Computed values

According to PBEsol, PbMgS2 (lead magnesium sulfide) (space group R-3m, rhombohedral) has a volume of the conventional unit cell (hexagonal axes) of 258.3 Å³ and a number of atoms in the cell of 12.

According to SevenNet-l3i5 (machine-learned potential), Si9C (space group R3m) has a unit cell volume (hexagonal axes, 30 atoms) of 553.6 Å³.

At the r2SCAN level, the Mn-Rh-Bi compound MnRhBi (space group F-43m, cubic) shows a unit cell volume of 245.3 Å³ and a number of formula units Z of 4.

According to r2SCAN+rVV10, RbEuBi (space group P4/nmm) has a unit cell volume of 268.6 Å³, a number of atoms in the cell of 6 and a volume per atom of 44.77 Å³.

According to r2SCAN, the Ta-Mo compound TaMo3 (space group P4/mmm, tetragonal) has a unit cell volume of 64.58 Å³, a number of atoms in the cell of 4 and a volume per atom of 16.14 Å³.

At the r2SCAN level, Rb2CaPbO4 (space group P2/m) shows a unit-cell volume of 134.8 Å³ and a number of formula units Z of 1.

At the r2SCAN level, TaNO (space group C2/m) shows a cell volume of 324.4 Å³ and a number of formula units Z of 8.

At the r2SCAN+rVV10 level, Sc3GeTe2 (space group Fddd, orthorhombic) shows a cell volume (96 atoms) of 2282 Å³.

According to PBEsol, rocksalt barium sulfide (space group Fm-3m, cubic) has a unit-cell volume of 253.8 Å³ and a number of formula units Z of 4.

At the PBE0 level, In3AlSbAs3 (space group Cm) shows a cell volume of 454.4 Å³ and a number of formula units Z of 2.

At the r2SCAN+rVV10 level, C8H14N4NiO8 (space group C2/c) shows a volume of the conventional unit cell (140 atoms) of 1121 Å³.

At the rSCAN level, GaSH (space group P-6m2, hexagonal) shows a volume of the unit cell of 35.71 Å³, a number of atoms in the cell of 3 and a volume per atom of 11.90 Å³.

According to PBE, Y2AlGaO6 (space group R-3) has a unit cell volume (hexagonal axes) of 326.2 Å³ and a number of formula units Z of 3.

At the r2SCAN level, SrNb4O10 (strontium niobium oxide) (space group P1, triclinic) shows a cell volume (Z = 1) of 189.9 Å³.

According to PBEsol, PtPd3Si4 (platinum palladium silicide) (space group Amm2, orthorhombic) has a unit cell volume of 225.1 Å³, a number of formula units Z of 2 and a volume per atom of 14.07 Å³.

At the HSE06 level, VPdS2 (vanadium palladium sulfide) (space group P-6m2, hexagonal) shows a volume of the conventional unit cell of 62.19 Å³ and a number of formula units Z of 1.

At the PBEsol level, TlInCdGeSe4 (space group I222, orthorhombic) shows a unit cell volume (16 atoms) of 414.6 Å³ and a volume per atom of 25.92 Å³.

At the SCAN level, BaMgTe2 (barium magnesium telluride) (space group P4/mmm, tetragonal) shows a unit cell volume (Z = 1) of 146.7 Å³.

According to PET-MAD-S 1.6 (machine-learned potential), the Ru-Cu-Al compound Ru2CuAl6 (space group C2/m, monoclinic) has a unit cell volume (18 atoms) of 248.0 Å³.

At the r2SCAN+rVV10 level, Bi2WO7 (bismuth tungsten oxide) (space group Fmm2, orthorhombic) shows a conventional cell volume (320 atoms) of 4554 Å³ and a volume per atom of 14.23 Å³.

At the HSE06 level, Tl3In5S4 (thallium indium sulfide) (space group P3m1, trigonal) shows a conventional cell volume (12 atoms) of 342.6 Å³.

According to r2SCAN+rVV10, BaBeS2 (barium beryllium sulfide) (space group P2_1/c, monoclinic) has a cell volume (Z = 4) of 361.1 Å³ and a volume per atom of 22.57 Å³.

At the r2SCAN level, In2AlNP2 (space group P3m1, trigonal) shows a conventional cell volume (6 atoms) of 121.5 Å³.

According to HSE06, TaNbAs2P2 (space group P-1, triclinic) has a conventional cell volume of 202.3 Å³, a number of formula units Z of 2 and a volume per atom of 16.86 Å³.